Computed values

Ag3Cl5 [C2/m, #12]; PBEsol; unit cell volume (Z = 2): 376.5 Å³
FeCoNi [P2/m, #10]; SevenNet-l3i5 (machine-learned potential); cell volume V (6 atoms): 68.06 Å³; volume per atom: 11.34 Å³
BaPbZr2O6 [P4/mmm]; PBEsol; cell volume (10 atoms): 144.7 Å³
Ga6PAs5 [P3m1, #156]; MACE-MPA-0 (machine-learned potential); unit cell volume (Z = 1): 278.7 Å³